DFT results

According to GFN1-xTB (tight binding), tetragonal GeN8Si5 (space group I-4, no. 82) has a unit cell volume of 298.2 Å³ and a number of formula units Z of 2. At the r2SCAN level, cubic AgPdScZn (space group F-43m, no. 216) shows a unit cell volume of 264.9 Å³ and a number of atoms in the cell of 16. At the LDA level, cubic Hf3O8Sn (space group P-43m, no. 215) shows a unit cell volume of 127.8 Å³ and a number of atoms in the cell of 12. According to r2SCAN+rVV10, monoclinic Co2Se3Ti (space group P2_1/m, no. 11) has a unit cell volume (Z = 2) of 234.1 Å³. According to rVV10, monoclinic In4SSe3 (space group P2/m, no. 10) has a unit cell volume (16 atoms) of 480.1 Å³. At the HSE06 level, tetragonal V2ZnZr3 (space group P4/mmm, no. 123) (remark: not the ground state; doubtful: it relaxed to a cell whose proportions differ from the given one's by over 8%) shows a unit cell volume (Z = 1) of 111.7 Å³. According to CHGNet 0.3.0 (machine-learned potential), rock-salt HfN (space group Fm-3m) has a unit cell volume (Z = 4) of 93.10 Å³ and a volume per atom of 11.64 Å³. At the r2SCAN level, trigonal Al2N2TaTi3 (space group P-3m1, no. 164) shows a unit cell volume (Z = 2) of 211.9 Å³. According to SevenNet-l3i5 (machine-learned potential), tetragonal LaNNiSi (space group P4/nmm, no. 129) has a unit cell volume of 124.3 Å³ and a number of atoms in the cell of 8. At the EAM (force field) level, Cr3Si-type Mo3Pt shows a unit cell volume of 128.3 Å³ and a number of atoms in the cell of 8. At the PBEsol level, monoclinic AuIr2Zn3 (space group P2/m, no. 10) (remark: doubtful: it relaxed to a cell whose proportions differ from the given one's by over 8%) shows a unit cell volume (Z = 1) of 83.34 Å³. At the r2SCANh level, tetragonal Cr8CuMg2Pd9Pt4 (space group P4/mmm, no. 123) shows a unit cell volume of 351.4 Å³ and a number of atoms in the cell of 24.